Computed values

Calculations on MgZrCoRh (P4mm, #99) with r2SCAN yield a ΔHf of -0.45 eV per atom.
Calculations on HgIn2S4 (Fd-3m) (on the r2SCAN structure) with G₀W₀@HSE06 yield a calculated Eg of 1.72 eV. Experimentally, it has a band gap of 2.0 eV (spinel, 300 K, direct, optical).
With r2SCAN+rVV10 shifted to the HSE06 gap, we obtain for AuInTe2 (Pccm) a calculated blueshift of the absorption onset from the bandgap of 0.87 eV, an optical absorption edge at 10 μm⁻¹ (direct transitions only) of 2.60 eV, an α at 589 nm (direct transitions only) of 1.7 per μm and a maximum theoretical PV efficiency for a 0.5-micrometer-thick absorber (direct absorption only) of 12.4 %.
With PET-OMAD-S (machine-learned potential), we obtain for InGa2NAs2 (Imm2, #44) a Debye temperature from elastic wave velocities of 315.1 K.
With r2SCAN+rVV10, we obtain for Cu7S4 (Pnma, #62) a ΔHf of -0.23 eV per atom.
Calculations on NbFe2Co8 (C2/m, #12) ([010]–[100] shear strain: +3.6%) with HSE06 yield a net magnetic moment μ of 1.79 Bohr magnetons per atom.
With HSE06, we obtain for BaLa2Cr2TiO9 (Cmmm, #65) a calculated Eg (direct) of 3.48 eV.
With r2SCAN, we obtain for Ba2AmTiO6 (Fm-3m, #225) a ΔHf of -3.22 eV per atom.
Calculations on CaMgSi2P4 (I-4, #82) with r2SCAN (remark: signs depend on the cell's orientation) yield an electronic term of the EO tensor element r63 of -1.07 pm/V, an electronic term of the EO tensor element r41 of -1.13 pm/V, an electronic term of the EO tensor element r51 of 0.47 pm/V and an electronic term of the EO tensor element r13 of 0.45 pm/V.
Calculations on the (10-10) LaPt2Al3 surface (P6/mmm, #191) with the study of adsorption in HSE06 (starting from r2SCAN's structures) yield an Ead of H using HSE06 of -0.81 eV, a CO adsorption energy (HSE06) of -0.974 eV and a HSE06 adsorption energy difference E_ads(H) − E_ads(CO) of 0.16 eV.
Calculations on ZrNiP2 (Pnma, #62) with r2SCAN yield a ΔHf of -0.97 eV per atom.
With r2SCAN, we obtain for LiUVO6 (P-1) an absolute value of the nuclear quadrupole coupling constant of vanadium of 2.70 MHz and a highest pure quadrupole resonance frequency of vanadium of 0.572 MHz.
With r2SCAN+rVV10, we obtain for Ac4Ir2Se (R-3m) a PDOS(EF) of actinium 6d orbitals per eV per atom of Ac of 0.21, a PDOS(EF) of actinium 5f orbitals per eV per atom of Ac of 0.030, a PDOS(EF) of iridium 5d orbitals per eV per atom of Ir of 0.026 and a PDOS(EF) of selenium 4p orbitals per eV per atom of Se of 0.016.
Calculations on NiTi3V2(PO4)6 (R3, #146) (300 K) with r2SCAN+U yield a phononic part of the thermal conductivity for heat flow along the crystallographic a axis of 4.1 W/(m·K), a b-axis lattice thermal conductivity of 4.1 W/(m·K) and a phonon thermal conductivity parallel to c of 3.9 W/(m·K).
With r2SCAN+rVV10, we obtain for CsLi2BaCl5 (P4/mmm) a mh* (ab plane) of 1.8 mₑ and a hole effective mass along c of 18 mₑ.
Calculations on CsBiCuBr5 (C2/c) with r2SCAN+rVV10 yield an avg. Bader vol. (Cs) of 39.1 Å³, an avg. Bader vol. (Bi) of 22.7 Å³, an avg. Bader vol. (Cu) of 16.1 Å³ and an avg. Bader vol. (Br) of 39.6 Å³.
With r2SCAN+SOC, we obtain for electron carriers in Ba5Bi2OSe (P4/mmm, #123) (remark: The undoped crystal's own electrons and holes change the coefficient by 10 μV/K or more up to 10¹⁸ per cm³ at 600 K and up to 10¹⁹ at 900 K, and the second set's often at heavier doping and lower temperature too. Those values, of which some even have their sign reversed, hang on the gap, and on giving electrons and holes the same relaxation time. r2SCAN usually makes a gap too narrow. HSE06 gives these bands a gap of 0.44 eV) a Seebeck coefficient (1e+19 cm⁻³ doping, 900 K) of -184 uV/K, a Seebeck coefficient (1e+20 cm⁻³ doping, 900 K) of -186 uV/K and a Seebeck coefficient (1e+21 cm⁻³ doping, 900 K) of -111 uV/K.
Calculations on CoPd2Pt (P4/mmm, #123) with r2SCAN yield an avg. Bader vol. (Co) of 10.7 Å³, an avg. Bader vol. (Pd) of 14.7 Å³ and an avg. Bader vol. (Pt) of 16.4 Å³.
Calculations on YMn2AlC (Cmcm, #63) with r2SCAN yield a calculated Eg of 0.00 eV.
With r2SCAN, we obtain for LiBi4Nb3O14 (C2/c, #15) a modulus of elasticity in shear of 53 GPa and an elastic modulus of 137 GPa.
With HSE06, we obtain for BaCuSb (I41md, #109) a calculated Eg (direct) of 0.83 eV, a calculated band gap in the presence of spin-orbit coupling of 0.73 eV and a calculated smallest direct gap including spin–orbit coupling (SOC) of 0.78 eV.
Calculations on the (0001) Mg4PdAu3 surface (R-3m, #166) (outermost layer half a plane of Au, subsurface Mg, Au and Mg) with r2SCAN yield a tensile surface stress τ averaged over in-plane directions of 1.0 N/m.
Calculations on a Pt dopant on a Mn site in MnAl (Pm-3m, #221) (dopant: Pt, 12.5%) with LDA (VWN) yield a mean density of states in a window of roughly ±0.4 eV centred on EF of 1.092 states/eV per atom, a spin polarisation of the electronic states near the Fermi level of -53.58 %, a total spin magnetic moment of the cell of 13.05 Bohr magnetons and a highest spin moment of any atom of 2.298 Bohr magnetons.
With r2SCAN+rVV10, we obtain for the (10-14) surface of Mg4Sc5In3S16 (R-3m) a surface ionization potential of 6.08 eV.
With HSE06, we obtain for C substituting for Si at the HfSi2(010)/Si(001) interface (1.69×10¹⁴ cm⁻²) (remark: another sort of site lies lower; the contact is strongly strained; a lone dopant may differ; an idealized interface; the same calculation in r2SCAN failed its lab check) a solute segregation energy ΔE_seg referenced to a bulk-like site in Si of -0.32 eV, an impurity segregation energy (interface minus bulk HfSi2) of -1.34 eV and an energy to move the dopant from the silicon interior to the HfSi2 interior of 1.01 eV.
With r2SCAN, we obtain for Mn5Os3 (Amm2, #38) (spin polarisation off) a calculated Eg of 0.00 eV.
Calculations on Cr4Al3 (I4/mmm, #139) with r2SCAN yield a d ln μ/d ln V of the magnetic moment μ of 2.01 and a bulk modulus under hydrostatic loading of 109 GPa.
With r2SCAN+rVV10 with HSE06 band edges, we obtain for Im-3m Nb(110) on P-3m1 CaMg2As2(0001), fit 3 (remark: this method failed a lab check: a barrier's change between two metals on one substrate) an n-type Schottky barrier height of 0.476 eV and a p-type Schottky barrier height of 1.37 eV.
With r2SCAN, we obtain for HfTi2C3 (Immm) (no spin) a density of 7.83 g cm⁻³, an energy of cohesion of 7.40 eV per atom and a DOS at EF of 0.13 per eV per atom.
With PBEsol, we obtain for YTi2Fe3 (P4/mmm, #123) a lowest q = 0 optical phonon frequency ν_opt (minus sign if imaginary) of 86.14 cm^-1.
With r2SCAN, we obtain for La3Ru2Sn7 (Cmmm, #65) a bulk resistivity times mean free path along the axis where the product is largest of 43.8 ×10⁻¹⁶ Ω m².
With HSE06, we obtain for Li on Mg's site in MgO (Fm-3m) (remark: shallow levels aren't counted) a most positive stable charge state of 1 e and a lowest stable charge state of -1 e.